DFT results

ZnCrF5 [C2/c, monoclinic]
functional: HSE06 hybrid DFT
calculated minimum direct band gap: 4.75 eV

trigonal SbI3
functional: r2SCAN+rVV10
calculated minimum direct band gap: 2.27 eV
calculated electronic band gap Eg with SOC included: 1.84 eV
observed: band gap 2.2 eV, band gap 2.3 eV

weberite-type Sm3TaO7 [C2221, orthorhombic]
functional: r2SCAN meta-GGA
remark: 4f levels left out
calculated minimum direct band gap: 4.30 eV
calculated electronic band gap Eg with SOC included: 3.95 eV
calculated direct band gap with SOC: 4.18 eV

VOF3 [P212121, orthorhombic]
functional: r2SCAN+rVV10
calculated minimum direct band gap: 3.62 eV

AgPd(BF4)2 [C2/m, monoclinic]
functional: HSE06 hybrid DFT
calculated minimum direct band gap: 3.40 eV

BaTm2CuO5 [Pnma]
functional: r2SCAN meta-GGA
remark: 4f levels left out
calculated minimum direct band gap: 1.59 eV

CaAg4Cl6 [Cm]
functional: HSE06 hybrid DFT
calculated minimum direct band gap: 3.17 eV
calculated electronic band gap Eg with SOC included: 3.13 eV

CsRb2GaAs2 [Ibam]
functional: HSE06 hybrid DFT
calculated minimum direct band gap: 1.00 eV
calculated electronic band gap Eg with SOC included: 1.00 eV

Ba2AuScO6 [R-3m, rhombohedral]
functional: HSE06 hybrid DFT
calculated minimum direct band gap: 3.68 eV
calculated electronic band gap Eg with SOC included: 3.67 eV
calculated direct band gap with SOC: 3.69 eV

C22H32Na2O16 [P-1]
functional: r2SCAN+rVV10
calculated minimum direct band gap: 3.19 eV

Ba4P2O [I4mm, tetragonal]
functional: HSE06 hybrid DFT
calculated minimum direct band gap: 1.27 eV
calculated electronic band gap Eg with SOC included: 1.25 eV

C32H34 [P-1, triclinic]
functional: r2SCAN+rVV10
calculated minimum direct band gap: 4.09 eV

C15H17Cl2NO [Cc]
functional: r2SCAN+rVV10
calculated minimum direct band gap: 3.49 eV

Rb3Dy2TmO6 [C2/m, monoclinic]
functional: HSE06 hybrid DFT
remark: 4f levels left out
calculated minimum direct band gap: 5.20 eV

Cs2KBaPb2Po(CO3)2F3 [P3m1, trigonal]
functional: r2SCAN meta-GGA
calculated minimum direct band gap: 1.57 eV

dwornikite (NiSO4·H2O)
functional: HSE06 hybrid DFT
calculated minimum direct band gap: 5.66 eV

anti-La2O3-type Mg3Sb2
functional: HSE06 hybrid DFT
calculated minimum direct band gap: 1.82 eV
calculated electronic band gap Eg with SOC included: 0.49 eV
calculated direct band gap with SOC: 1.70 eV
observed: band gap 0.82 eV (0 K)

Ca2CdSbP [Cmc21]
functional: r2SCAN+rVV10
calculated minimum direct band gap: 0.94 eV
calculated electronic band gap Eg with SOC included: 0.64 eV

Rb2VI4Cl2 [C2/m, monoclinic]
functional: HSE06 hybrid DFT
calculated minimum direct band gap: 1.13 eV
calculated electronic band gap Eg with SOC included: 1.09 eV

CoFeO(BO3) warwickite [Pnma, orthorhombic]
functional: HSE06 hybrid DFT
calculated minimum direct band gap: 2.34 eV

Ba3Sb2O6 [P-1, triclinic]
functional: HSE06 hybrid DFT
calculated minimum direct band gap: 3.81 eV

UBr2Cl [Cmcm]
functional: HSE06 hybrid DFT
calculated minimum direct band gap: 1.85 eV

AlF3 [P4/mbm, tetragonal]
functional: HSE06 hybrid DFT
calculated minimum direct band gap: 10.46 eV
calculated electronic band gap Eg with SOC included: 10.09 eV
observed: AlF3 (R-3c): band gap 11.0 eV (approximate value)

SrMnRhO6 [P312]
functional: r2SCAN meta-GGA
calculated minimum direct band gap: 0.39 eV